DFT results

## trigonal LaAuZnP<sub>2</sub> (space group P3m1, No. 156)
r2SCAN+D3(BJ)-ATM results
cell volume V: 102.8 Å³
number of atoms in the cell: 5
volume per atom: 20.56 Å³

## cubic TiGe (space group F-43m, No. 216)
PW91 results
cell volume V (Z = 4): 199.3 Å³